Calculated properties

1. CaMn2Bi2 (P21/m): DFT-r2SCAN spacing between the uppermost valence band and the next one of like spin 0.03 eV
2. orthorhombic RhSbSe (Pmn2_1): DFT-r2SCAN ρλ along the worst axis 280 ×10⁻¹⁶ Ω m²
3. CoAuF5 (C2/c): r²SCAN+U me*[010] 3.1 m0, electron effective mass at 3° from the a axis 5.7 m0
4. Cd5TeS4 (I-4m2), F on Te's site, in the growth that favours it most: r²SCAN+rVV10 with HSE06 band edges (remark: further charges may be stable) midgap formation energy 0.57 eV
5. trigonal CoSbAsO6 (P-31c): r²SCAN+U single-axis rms displacement u_rms (Co, 298 K) 0.073 Å, single-axis rms displacement u_rms (Sb, 298 K) 0.058 Å, single-axis rms displacement u_rms (As, 298 K) 0.056 Å, single-axis rms displacement u_rms (O, 298 K) 0.071 Å
6. Cs2MgU3O12 (R-3m): DFT-r2SCAN size of the Mg NMR quadrupolar coupling CQ 2.35 MHz, frequency of the uppermost Mg NQR line 0.705 MHz
7. monoclinic Sr4PdIn (C2/c): DFT-r2SCAN Js 0.023 T, spin polarisation P(EF) 11 %
8. Th3Pt3Sb4 (I-43d): DFT-r2SCAN bulk modulus B0 121 GPa
9. tetragonal LaCr2Th2N6 (I4/mmm), double counting: following, bands: pbesol, kelvin: 600: PBEsol+DMFT at 600 K smaller of the magnetic-ion shares of the valence and conduction band edge states in DMFT, taken as 0 when no gap exists or a wide band sets it 0.00 %
10. HfO (Fm-3m): DFT-r2SCAN crystal density 13.70 g cm⁻³, decomposition energy ΔEd (compound minus competing phases) 761 meV atom⁻¹, E_coh 6.71 eV/atom, total density of states (TDOS) at EF 0.45 per eV per atom
11. orthorhombic BaGa2Se2S2 (Cccm), positive charge carriers (holes): r²SCAN + SOC Seebeck coefficient at 900 K and a carrier concentration of 1e+18 cm⁻³ 674 μV K⁻¹, Seebeck coefficient at 900 K and a carrier concentration of 1e+19 cm⁻³ 476 μV K⁻¹, Seebeck coefficient at 900 K and a carrier concentration of 1e+20 cm⁻³ 281 μV K⁻¹, Seebeck coefficient at 900 K and a carrier concentration of 1e+21 cm⁻³ 110 μV K⁻¹
12. monoclinic PbTi2O6 (C2/m): DFT-r2SCAN binding energy Eb of the Frohlich hole polaron 213 meV, Fröhlich polaron binding energy Ep (electron) 108 meV
13. monoclinic Sc6C2O3N (C2/m): DFT-r2SCAN average volume per atom 12 Å3/atom
14. Ca2Cu3InGa4 (P-4m2): DFT-r2SCAN DOS at EF 0.38 per eV per atom
15. orthorhombic Ga2Al3P4As (Imm2), P = 2 GPa: evGW0@r²SCAN calculated Eg (direct) 2.294 eV
16. Ag2Zn3Ga2 (C2/m): DFT-r2SCAN average volume per atom 16 Å3/atom
17. monoclinic CaCdNb4O12 (C2/m), -0.5% uniaxial deformation along [010]: DFT-HSE06 cell length a 11.13 Å, b 9.060 Å, lattice parameter c 5.263 Å, crystal density 5.077 g cm⁻³, mean nearest-neighbour distance 2.011 Å, shortest bond length from Nb to its first coordination sphere 1.958 Å
18. tetragonal BiInSnO6 (P4_2nm): DFT-r2SCAN average Bader volume per Bi atom 12.6 Å3, average Bader volume per In atom 11.5 Å3, average Bader volume per Sn atom 10.1 Å3, average Bader volume per O atom 13.7 Å3
19. TiGe2(010)/SrCaSi(100) interface: r²SCAN+rVV10 with HSE06 band edges (remark: this method failed a lab check: a barrier's change between two metals on one substrate) φBn 0.07 eV, φBp 0.78 eV
20. orthorhombic CaIr6In6 (Immm): DFT-r2SCAN interband imaginary permittivity ε″ at 3 eV 8.6, interband imaginary permittivity ε″ at 5 eV 8.3
21. orthorhombic MnCoSb2 (Pmma): DFT-r2SCAN distance between the nearest cobalt and antimony atoms 2.58 Å, closest Mn–Mn contact distance 2.69 Å
22. SrAu2O4 (I41/a), interstitial O: DD-RSH-CAM (remark: further charges may be stable) (0/−) defect level above the top of the valence band 4.18 eV, (0/−) defect level below the bottom of the conduction band 0.04 eV
23. CuZn(110) deposited on La2SiO5(100): r²SCAN+rVV10 with HSE06 band edges φBn 2.96 eV
24. trigonal Ti6O (P-31m), -1% uniaxial deformation along [11-20]: PBEsol+DMFT maximum PM-phase persistent d-shell moment 0.116 μ_B, highest instantaneous on-site magnetic moment of the d electrons 1.649 μ_B, m*/m_band 1.242
25. orthorhombic TaW5Mo2 (Pbam), neutral W-on-Mo antisite, 32-atom supercell, referenced to the pure elements: PET-OMAD-S (machine-learned potential) energy of formation 0.1 eV
26. tetragonal Y2GaSi2 (P4/mbm): DFT-r2SCAN bulk modulus B0 78 GPa
27. triclinic CaFe(NO)(CN)5·4H2O (P-1): r²SCAN+rVV10 energy above hull (E_hull) 318 meV atom⁻¹, E_coh 4.67 eV/atom, crystal density 1.82 g cm⁻³
28. K2Ag2HfTe4 (C222): r²SCAN+rVV10 electron m* (∥ a) 0.42 m0, effective electron mass in the c direction 0.56 m0, me*[010] 1.0 m0
29. trigonal MgGeSe2 (P-3m1): DFT-HSE06 calculated smallest direct gap 1.35 eV, calculated energy gap including spin-orbit interaction 1.33 eV
30. (103) tetragonal YHf2Ir2 surface (I4/mmm): DFT-r2SCAN E_vac − EF 3.4 eV
31. orthorhombic LaPtAg (Pnma): DFT-r2SCAN average volume per atom 23 Å3/atom
32. rhombohedral Ca2Pd3P (R-3m): DFT-r2SCAN average Bader volume per Ca atom 13.1 Å3, average Bader volume per Pd atom 20.6 Å3, average Bader volume per P atom 19.4 Å3